DFT results

Crystal; Symmetry; Theory; Result
cubic Al1 Ni1 Pd1 Ti1; F-43m, cubic; PBEsol; volume of the unit cell (Z = 4) 218.2 Å³
orthorhombic Al4 As1 N2 Sb1; Pmm2, orthorhombic; PET-OMAD-S (machine-learned potential); volume of the unit cell (8 atoms) 132.6 Å³
LiVF3; R-3; HSE06; volume of the unit cell (hexagonal axes, Z = 6) 329.4 Å³
tetragonal Al2 C1 S1; I-42d, tetragonal; optB86b-vdW; volume of the unit cell (16 atoms) 245.6 Å³
rhombohedral Ir1 Pt1; R-3m, rhombohedral; LDA; "volume of the unit cell (hexagonal axes) 85.59 Å³; number of formula units Z 3"
rhombohedral Al3 Se2; R-3m, rhombohedral; HSE06; "volume of the unit cell (hexagonal axes) 294.9 Å³; number of formula units Z 3"
L12 MgAl₃; -; mBEEF; "volume of the unit cell 68.28 Å³; number of atoms in the cell 4"
GeS2; Pa-3; LDA; "volume of the unit cell 207.1 Å³; number of formula units Z 4"
orthorhombic As1 Ni1 Y1; Cmcm, orthorhombic; r2SCAN; volume of the unit cell (12 atoms) 217.4 Å³
orthorhombic La1 Si1 Zn3; Fmm2, orthorhombic; PBEsol; volume of the unit cell (Z = 4) 363.7 Å³
monoclinic ordered GaSe₀.₈₇₅S₀.₁₂₅; Cm, monoclinic; PET-OMat-S+D3(BJ) (machine-learned potential); "volume of the unit cell (32 atoms) 771.7 Å³; volume per atom 24.12 Å³"
orthorhombic Ni4 Sc2 Si4 Zr1; Immm, orthorhombic; r2SCAN; "volume of the unit cell 308.7 Å³; number of atoms in the cell 22; volume per atom 14.03 Å³"
Co2MnNi6; C2/m; PBEsol; "volume of the unit cell 190.6 Å³; number of formula units Z 2"
AgNiAl2; R3m; PET-OMat-S (machine-learned potential); "volume of the unit cell (hexagonal axes, Z = 3) 180.0 Å³; volume per atom 15.00 Å³"
tetragonal Ga2 Ge1 S1; I-42d, tetragonal; BEEF-vdW; "volume of the unit cell (16 atoms) 376.7 Å³; volume per atom 23.55 Å³"
orthorhombic Gd2 P2 Tl1; Cmc2₁, orthorhombic; PBE+U; "volume of the unit cell 489.0 Å³; number of formula units Z 4"
Pt2Sn5; R-3m; r2SCAN; "volume of the unit cell (hexagonal axes) 499.3 Å³; number of atoms in the cell 21; volume per atom 23.78 Å³"
BaSr3Pt5; Pmc21; r2SCAN; volume of the unit cell (18 atoms) 466.0 Å³
tetragonal Fe1 Ti4 Zn3; P4/mmm, tetragonal; r2SCAN; "volume of the unit cell 119.4 Å³; number of formula units Z 1"
Rb3Sc3USe8; R-3m; r²SCAN+rVV10; "volume of the unit cell (hexagonal axes, Z = 3) 1321 Å³; volume per atom 29.36 Å³"
orthorhombic Cl1 La1 Se1; Pmmn, orthorhombic; vdW-DF-C09; "volume of the unit cell 172.3 Å³; number of formula units Z 2; volume per atom 28.72 Å³"
tetragonal Au1 Mg3 Sr4; P4/mmm, tetragonal; r2SCAN; "volume of the unit cell 273.0 Å³; number of formula units Z 1"
orthorhombic Be2 Mg1 Te5 Zn2; P222₁, orthorhombic; r²SCAN+rVV10; volume of the unit cell (40 atoms) 1064 Å³
orthorhombic B1 Fe1; Cmcm, orthorhombic; PET-OMat-S (machine-learned potential); volume of the unit cell (Z = 4) 63.74 Å³